First-principles data

DFT-r2SCAN predicts that rhombohedral Li₃ZrN₂ in R-3m, rhombohedral has a volume of the conventional unit cell (hexagonal axes) of 401.8 Å³ and a number of atoms in the cell of 36.